DFT results

crystal; space group; case; experimental value; functional; result
triclinic ordered K0.5Na0.5SbSe2; P1; -; -; DFT-r2SCAN; electronic permittivity 6.49
cubic InP; F-43m; geometry from r2SCAN plus rVV10 nonlocal correlation; electronic permittivity 9.6 (cubic); DFT-r2SCAN; electronic permittivity 9.62
CuZrTiO5; P212121; -; -; DFT-HSE06; "electronic permittivity 4.86; refractive index 2.20; birefringence 0.129; reflectance below the gap 0.141; electronic polarisability 11.9 Å³ per formula unit"
monoclinic SrCuTaS4; P2_1/m; -; -; DFT-HSE06; "electronic permittivity 4.93; refractive index 2.22; birefringence 0.334; reflectance below the gap 0.144; electronic polarisability 23.1 Å³ per formula unit"
orthorhombic EuAl2S4; Cccm; -; -; DFT-HSE06; "electronic permittivity 4.49; refractive index 2.12; birefringence 0.072; reflectance below the gap 0.129; electronic polarisability 20.8 Å³ per formula unit"
trigonal Sr3TeSe2; P-3m1; -; -; r2SCAN and r2SCAN+rVV10; "electronic permittivity 4.99; ionic permittivity 5.33; refractive index 2.23; birefringence 0.009; reflectance below the gap 0.145; electronic polarisability 26.6 Å³ per formula unit"
triclinic ErCuW2O8; P-1; -; -; DFT-HSE06; "electronic permittivity 4.42; refractive index 2.10; birefringence 0.208; reflectance below the gap 0.126; electronic polarisability 19.3 Å³ per formula unit"
Mn2ZrF8; I-4; -; -; DFT-HSE06; "electronic permittivity 2.44; refractive index 1.56; birefringence 0.006; reflectance below the gap 0.048; electronic polarisability 10.5 Å³ per formula unit"
CdCl2-type NiCl2; -; -; -; PBE+U; electronic permittivity 3.15
δ-GeS2; -; -; GeS2 (amorphous): refractive index 2.1635 (at 532 nm); r2SCAN and r2SCAN+rVV10; "electronic permittivity 5.05; ionic permittivity 1.50; refractive index 2.25; birefringence 0.026; reflectance below the gap 0.148; electronic polarisability 9.85 Å³ per formula unit"
trigonal Hf3TeSe5; P31m; -; -; DFT-r2SCAN; electronic permittivity 10.00
trigonal Cu2ScGaO4; P-3m1; -; -; DFT-r2SCAN; "electronic permittivity 5.52; ionic permittivity 5.65; refractive index 2.35; birefringence 0.241; reflectance below the gap 0.162; electronic polarisability 13.6 Å³ per formula unit"